* film of Ru (0001) on Sr-terminated SrZrO$_{3}$ (101): r²SCAN+rVV10 interlayer distance at the interface 2.39 Å
* film of Re (0001) on MgF$_{2}$ (110): r²SCAN+rVV10 interlayer distance at the interface 2.26 Å
* film of Pb (111) on MgF$_{2}$ (101): r²SCAN+rVV10 interlayer distance at the interface 2.92 Å
* film of Cu (001) on AlF$_{3}$ (11$\bar{2}$0): r²SCAN+rVV10 interlayer distance at the interface 2.40 Å